crystal & space group & method & result \\
\hline
Ge5Te6Cl8 & P-3, trigonal & r2SCAN+rVV10 & cell volume (Z = 1) 604.6 Å³ \\
WRuCoCu & Pmmm & PBEsol & cell volume V 50.15 Å³; number of atoms in the cell 4 \\